Computed values

calcium yttrium antimonide CaYSb (#139) | r2SCAN+rVV10 | reflectance trough wavelength: 700 nm | reflectivity at the dip: 27 %
PdAsTe4 (P2/m) | r2SCAN+rVV10 | reflectance trough wavelength: 520 nm | reflectivity at the dip: 55 %